Task: estimate the r2SCAN+rVV10 result for lanthanum silver telluride (LaAgTe2) (P21/c, monoclinic).
Answer: net magnetic moment 0.00 μB/formula unit

Q: What does r2SCAN meta-GGA give for LaRhAs (I41md)?
A: The net magnetic moment per formula unit is 0.00 μB.

Task: estimate the r2SCAN+rVV10 result for KAgScCl6 (C2).
Answer: net moment 0.00 μB per formula unit

Q: What does r2SCAN meta-GGA give for Mg4RhAu6Ga6 (Im-3m)?
A: The total spin moment is 0.00 μB/formula unit.

Task: estimate the r2SCAN meta-GGA result for VFe5Rh6 intermetallic (P2/m, monoclinic).
Answer: magnetic moment 19.7 μB/formula unit

Q: What does r2SCAN meta-GGA give for yttrium neptunium antimonide (Y3NpSb4) (Pm-3m, cubic) (remark: another spin order may be lower)?
A: The net magnetic moment is 3.87 μB per formula unit.

Task: estimate the r2SCAN+U result for Lu24Cu23GeO72 (P-1, triclinic) (remark: the magnetic order is undecided).
Answer: net moment 1.00 μB/formula unit

Q: What does SCAN give for MnFeB2 (Amm2)?
A: The net moment is 4.39 μB/formula unit.

Q: What does SCAN give for Fe3PdP (Pm-3m) (remark: another spin order may be lower)?
A: The total spin moment is 8.50 μB per formula unit.

Q: What does r2SCAN meta-GGA give for lithium yttrium scandium carbide (Li2YScC2) (R3m, rhombohedral)?
A: The net moment is 0.00 μB/formula unit.

Task: estimate the r2SCAN+rVV10 result for (B2P3H12)(BF4) (P1, triclinic).
Answer: net magnetic moment 0.00 μB/formula unit

Task: estimate the rev-vdW-DF2 result for SnClF (Pnma, orthorhombic).
Answer: magnetic moment per formula unit 0.00 μB

Q: What does r2SCAN meta-GGA give for sodium yttrium oxide (NaYO2) (R-3m, rhombohedral)?
A: The total spin moment per formula unit is 0.00 μB.

Q: What does r2SCAN meta-GGA give for cesium rubidium oxide (CsRb5O3) (Amm2, orthorhombic)?
A: The magnetic moment is 0.00 μB per formula unit.

Task: estimate the DFT (PBE) result for CrMnCl6 (R3) (remark: another spin order may be lower).
Answer: magnetic moment per formula unit 1.00 μB

Q: What does DFT (PBEsol) give for Co2FeMg intermetallic (P4/mmm, tetragonal) (remark: another spin order may be lower)?
A: The total spin moment is 4.68 μB per formula unit.